Hf₃NbN₄ [I4/mmm] by HSE12s -> cell volume (Z = 2) 180.1 Å³, volume per atom 11.26 Å³
Mn₆IrNiN₂ [P4/mmm] by DFT-PBEsol -> volume of the unit cell 100.6 Å³, number of atoms in the cell 10
Ni3Sn4 [C2/m] by HSE06+D3 -> unit-cell volume (14 atoms) 234.8 Å³
ScNiAs [F-43m] by DFT-PBE -> volume of the conventional unit cell (Z = 4) 198.8 Å³